Simulation summary

formula & symmetry & system & method & remark & result \\
\hline
orthorhombic ZnTeO$_{4}$ & Pnc2, no. 30 & - & r²SCAN & signs depend on the cell's orientation & second harmonic generation (SHG) coefficient d$_{32}$ 6.28 pm/V; second harmonic generation (SHG) coefficient d$_{31}$ 6.13 pm/V; second harmonic generation (SHG) coefficient d$_{33}$ -0.28 pm/V \\
RbCsMgBrCl3 & I4mm & +3% biaxial strain in the (001) plane, other dimensions held & SCAN+rVV10 & - & theoretical bandgap 5.09 eV \\
tetragonal Ag$_{2}$RhTi & I4/mmm, no. 139 & - & GGA-PBEsol & - & atomic volume 15.3 Å^3/atom \\
tetragonal Pb$_{2}$BaIF$_{5}$ & P4/nmm, no. 129 & - & r²SCAN & without LO-TO splitting & highest optical phonon frequency at Γ 372 cm^-1 \\
tetragonal V$_{3}$As$_{2}$O$_{9}$ & P4bm, no. 100 & - & r²SCAN+U+rVV10 & - & average QTAIM atomic volume of V 7.5 Å^3; average QTAIM atomic volume of As 15.0 Å^3; average QTAIM atomic volume of O 13.2 Å^3 \\
tetragonal WMnZnO$_{6}$ & P4$_{2}$nm, no. 102 & - & r²SCAN+U & - & Mn-site μ$_{spin}$ magnitude (incl. SOC) 2.59 μB \\
C14H16N2S2 & P21/c & - & HSE & - & theoretical minimum direct band gap 4.42 eV; theoretical energy gap including spin-orbit interaction 4.37 eV \\
Cu2RhSe4 & P2/m & (001) surface, 5.7 Å film & GGA-PBEsol & - & electronic DOS in a window of about ±0.2 eV centered on the Fermi energy 0.630 states/eV per atom \\
orthorhombic NbTa$_{2}$Ge & Cmcm, no. 63 & - & r²SCAN & - & imaginary part of the interband dielectric function at 0.5 eV 58; imaginary part of the interband dielectric function at 0.75 eV 45; imaginary part of the interband dielectric function at 1 eV 37; imaginary part of the interband dielectric function at 1.25 eV 32; imaginary part of the interband dielectric function at 1.5 eV 28; imaginary part of the interband dielectric function at 2 eV 23 \\
tetragonal Ga$_{2}$ZnMgCa & I$\bar{4}$m2, no. 119 & - & r²SCAN & - & imaginary part of the interband dielectric function at 0.5 eV 27; imaginary part of the interband dielectric function at 0.75 eV 21; imaginary part of the interband dielectric function at 1 eV 15; imaginary part of the interband dielectric function at 1.25 eV 14; imaginary part of the interband dielectric function at 1.5 eV 14; imaginary part of the interband dielectric function at 2 eV 24 \\
MoWO6 & P4mm & neutral Mo vacancy, 32-atom cell & HSEsol & doubtful: the cell's symmetry or starting geometry may have kept it from a lower structure & theoretical largest E$_{g}$ near the Fermi energy 0.980 eV; theoretical E$_{LUMO}$ − E$_{HOMO}$ 0.158 eV \\
tetragonal ZnPd$_{8}$Mg$_{2}$ & P4/mmm, no. 123 & - & r²SCAN & - & imaginary part of the interband dielectric function at 3 eV 10; imaginary part of the interband dielectric function at 5 eV 5.2 \\
triclinic Mo$_{2}$YLiO$_{8}$ & P$\bar{1}$, no. 2 & positive charge carriers (holes) & r²SCAN with spin–orbit coupling & The holes are so heavy that they may hop rather than move in bands, which the calculation assumes & thermopower at 600 K for a doping level of 1e+18 cm⁻³ 813 μV/K; thermopower at 600 K for a doping level of 1e+19 cm⁻³ 615 μV/K; thermopower at 600 K for a doping level of 1e+20 cm⁻³ 416 μV/K; thermopower at 600 K for a doping level of 1e+21 cm⁻³ 218 μV/K \\
tetragonal Ga$_{2}$Sr$_{3}$O$_{6}$ & I4/mmm, no. 139 & - & optPBE-vdW & - & atomic volume 14.1 Å^3/atom \\
monoclinic Cd(H$_{2}$PO$_{4}$)$_{2}$·2H$_{2}$O & P2$_{1}$/c, no. 14 & - & HSE & - & theoretical bandgap 6.42 eV \\
PaFeAsN & P4/nmm & - & r²SCAN & - & n(As 4s) per atom summed over filled states 1.5; occupied As 4s band center relative to the Fermi level -11.69 eV; n(As 4p) per atom summed over filled states 3.8; occupied As 4p band center relative to the Fermi level -3.71 eV; n(N 2p) per atom summed over filled states 3.6; occupied N 2p band center relative to the Fermi level -4.15 eV \\